{"compound": "SnPbSi₄Ge₆", "space_group": "C222", "method": "LDA", "enthalpy of formation [eV atom⁻¹]": 0.12}
{"compound": "LiCa2AlSi2", "space_group": "Pmc21", "method": "r2SCAN", "enthalpy of formation [eV atom⁻¹]": -0.52}
{"compound": "K₅Co₂F₁₂", "space_group": "P1", "method": "r²SCAN+U", "enthalpy of formation [eV atom⁻¹]": -2.60}
{"compound": "Cs₄NiPtSb₄", "space_group": "C2/m", "method": "r2SCAN", "enthalpy of formation [eV atom⁻¹]": -0.55}
{"compound": "Ta₂CrB₂", "space_group": "P4/mbm", "method": "r2SCAN", "enthalpy of formation [eV atom⁻¹]": -0.73}
{"compound": "ThTa₂O₇", "space_group": "C2/m", "method": "r2SCAN", "enthalpy of formation [eV atom⁻¹]": -3.44}
{"compound": "CsPdBi", "space_group": "Cmcm", "system": "nonmagnetic calculation", "method": "r²SCAN+rVV10", "enthalpy of formation [eV atom⁻¹]": -0.41}
{"compound": "CoNi", "space_group": "R-3m", "method": "r2SCAN", "enthalpy of formation [eV atom⁻¹]": 0.01}
{"compound": "AgAlSi", "space_group": "P4/nmm", "method": "PET-OMAD-S (machine-learned potential)", "enthalpy of formation [eV atom⁻¹]": 0.15}
{"compound": "HfVNiRh₅", "space_group": "P4/mmm", "method": "PBEsol", "enthalpy of formation [eV atom⁻¹]": -0.56}
{"compound": "W₃S₄Se₂", "space_group": "Cm", "method": "rev-vdW-DF2", "enthalpy of formation [eV atom⁻¹]": -0.82}
{"compound": "Hf₂GeSi₃N₈", "space_group": "Cm", "method": "LDA", "remark": "doubtful: it includes the strain energy of another functional's geometry", "enthalpy of formation [eV atom⁻¹]": -1.36}
{"compound": "SrMg₃Ir₂", "space_group": "P6/mmm", "method": "r2SCAN", "enthalpy of formation [eV atom⁻¹]": -0.18}
{"compound": "PbPt₃S₄", "space_group": "Pmmm", "method": "LDA", "enthalpy of formation [eV atom⁻¹]": -0.39}
{"compound": "Ba₄Bi₂O", "space_group": "I4/mmm", "method": "r²SCAN+rVV10", "enthalpy of formation [eV atom⁻¹]": -1.73}
{"compound": "Ti2SCl2", "space_group": "P-3m1", "system": "no spin", "method": "rev-vdW-DF2", "enthalpy of formation [eV atom⁻¹]": -1.57}